Calculated properties

## Pb5V2O10 [P1, triclinic]
PBE results
magnetic moment: 0.00 μB/formula unit

## Pu2H2IBr3 [P3m1]
r2SCAN+rVV10 results
total magnetic moment: 0.00 μB per formula unit

## HfCo2Al [I4/mmm, tetragonal]
HSE06 results
remark: another spin order may be lower
total magnetic moment: 2.67 μB/formula unit

## GdAu3O6 [Pmmn, orthorhombic]
HSE06 results
remark: the magnetic order is undecided
magnetic moment: 7.0 μB/formula unit

## Ba3W2O9 [R-3c, rhombohedral]
r2SCANh results
magnetic moment: 0.00 μB per formula unit

## Ni2CoS6 [Pbca, orthorhombic]
r2SCAN results
total magnetic moment per formula unit: 0.00 μ_B

## Cu2CrSe4 [Aem2, orthorhombic]
r2SCAN+rVV10 results
remark: another spin order may be lower
total magnetic moment: 0.88 μB/formula unit

## Mn2IrPd [P4/mmm]
optB86b-vdW results
net moment: 0.00 μB/formula unit

## Ca2LuNbO6 [P21/c]
PBE results
total magnetic moment: 0.00 μB per formula unit

## Ag3NiNbO5 [P-1]
r2SCAN+U results
remark: the magnetic order is undecided
magnetic moment per formula unit: 1.0 μB

## BaScGe [I4/mmm, tetragonal]
r2SCAN results
total magnetic moment per formula unit: 0.00 μ_B

## CoAg [R-3m, rhombohedral]
PBEsol results
remark: another spin order may be lower
total spin moment: 1.69 μB per formula unit

## SnBrF [Pnma, orthorhombic]
B3LYP results
magnetic moment: 0.00 μB per formula unit

## CoMoO4Cl [P4/nmm, tetragonal]
r2SCAN+U+rVV10 results
total magnetic moment: 0.00 μB per formula unit

## Cu4HfS4 [I-42m, tetragonal]
r2SCAN+rVV10 results
magnetic moment: 0.00 μB/formula unit

## CrF2 [P21/c, monoclinic]
PBE0 results
magnetic moment: 0.00 μB per formula unit